DFT results

Q: What does SCAN give for FrLiHgSe2 (No. 119)?
A: The unit cell volume is 290.8 Å³, the number of formula units Z is 2 and the volume per atom is 29.08 Å³.

Task: estimate the BEEF-vdW result for ZrNb (No. 25).
Answer: unit-cell volume 163.8 Å³ and number of atoms in the cell 8